First-principles data

orthorhombic ZnGeN2 (Pna21) by revPBE+D3 => calculated E$_{g}$^dir 1.85 eV [experiment: band gap 3.4 eV (photoluminescence)]
CePbCs$_{2}$Se$_{4}$ (P2/m, #10) by r2SCAN+rVV10 => average Bader volume of Cs 38.6 Å3, average Bader volume of Pb 26.4 Å3, average Bader volume of Ce 20.2 Å3, average Bader volume of Se 37.6 Å3